tetragonal Re2Al [I4/mmm, #139]; optB88-vdW; unit cell volume: 86.82 Å³; number of atoms in the cell: 6
tetragonal TiAg2 [P4/nmm, #129]; optB88-vdW; unit cell volume: 104.2 Å³; number of atoms in the cell: 6